Task: estimate the DFT (PBEsol) result for AlGaLaY [Amm2].
Answer: ν_VRH 0.289, aggregate compressional wave velocity V_P 4.231 km/s, polycrystalline shear wave velocity 2.304 km/s and Debye temperature (elastic) 258.9 K

Task: estimate the r2SCAN meta-GGA result for In₆O₁₂SSr₄ [I4̄3m].
Answer: ν_VRH 0.411, aggregate compressional wave velocity V_P 4.513 km/s, polycrystalline shear wave velocity 1.750 km/s and Debye temperature (elastic) 209.5 K